DFT results

A15 V3Ga in Pm-3n; B3LYP; unit-cell volume (Z = 2): 119.1 Å³; volume per atom: 14.89 Å³
tetragonal AgIn3As2Te2 in #115; r2SCAN+rVV10; unit-cell volume: 245.4 Å³; number of atoms in the cell: 8